r²SCAN with HSE06 band edges gives F on O's site in Mg3HgO4 (space group Cmmm) (site 4h at 0.22 0 0.5) a donor level (0/+) below E_c of 0.01 eV.

DFT-PBEsol gives AlAsS4 (space group I-4) (remark: without LO-TO splitting) an ω_max(Γ) of 447 cm^-1.

PET-OMAD-S+D3(BJ) (machine-learned potential) predicts that ordered SiS0.5Te0.5Se (space group Cm) has a K_0 of 18 GPa.

DFT-r2SCAN gives Ca3AgC (space group P-1) a K_0 of 24 GPa.

DFT-r2SCAN gives BaAg2Si (space group R3m) (on the lattice of BaCu2Si) a DOS within ~0.2 eV of E_F of 0.561 states/eV per atom and a Fermi-surface average of v_F of 5.041 10⁵ m/s.

DFT-r2SCAN predicts that the Ti6Mo2Ge(10-11) surface (space group R-3) has a surface energy γ of 1.9 J/m².

r²SCAN+rVV10 predicts that Cs4HCl2F (space group P2/m) has an effective mass of electrons along the crystallographic b axis of 0.54 m₀, a m_e* at 7° from the (100) plane normal of 0.67 m₀ and an electron effective mass at 7° from the c axis of 1.2 m₀.

PET-OMat-S (machine-learned potential) gives Y3Cu4As4 (space group Immm) an enthalpy of formation of -0.7 eV atom⁻¹.

DFT-PBEsol predicts that WCu4 (space group I4/m) has a theoretical density of 11.87 g/cc, a ⟨d_NN⟩ of 2.494 Å, a lattice parameter a of 5.639 Å, a c-axis length of 3.856 Å and a ⟨d⟩ from the Cu site to its 12 NNs of 2.590 Å.

HSE06 + SOC gives Bi2Ge2Te5 (space group R3m) a ratio of electrical conductivity to relaxation time at 300 K without doping of 4.9 ×10¹⁸ per Ω m s, a ratio of electrical conductivity to relaxation time at 600 K without doping of 8.2 ×10¹⁸ per Ω m s and a ratio of electrical conductivity to relaxation time at 900 K without doping of 11 ×10¹⁸ per Ω m s.

DFT-r2SCAN predicts that Fe2CoRhN (space group P4/mmm) has an enthalpy of formation of -0.1 eV atom⁻¹.

DFT-r2SCAN gives NiRh4CuGa2 (space group P4/mmm) (remark: metallic, and in good metals electrons carry most of the heat) a B/G ratio of 2.50, a longitudinal speed of sound of 5.59 km s⁻¹, a transverse elastic wave velocity v_t of 2.86 km s⁻¹, a Debye sound velocity v_D of 3.20 km s⁻¹, a Debye characteristic temperature of 405 K and a minimum phonon thermal conductivity of 1.1 W/mK.

DFT-HSE06 gives a Li_Ca center in chromatite (CaCrO4) (remark: further charges may be stable) an acceptor level (-/0) above E_v of 0.76 eV and an acceptor level (-/0) below E_c of 2.94 eV.

DFT-HSE06 predicts that Sr2La4Mg2RuO12 (space group P4/nmm) has a calculated electronic band gap of 0.0 eV.

DFT (LDA) predicts that Ga2GeS (space group R-3m) (keeping the Sc2GeS lattice) has a calculated electronic band gap of 0.0 eV.

DFT-r2SCAN gives SiP2O7 (space group Pa-3) a DOS effective mass m_d* of the conduction band of 0.52 m₀, an effective density of states in the conduction band at 300 K of 9.3e+18 cm^-3, an energy separation between the two lowest conduction bands of 1.25 eV, a hole effective mass m_h* of 3.8 m₀, a valence band DOS mass of 8.5 m₀ and an effective density of states at the valence band edge at 300 K of 6.2e+20 cm^-3.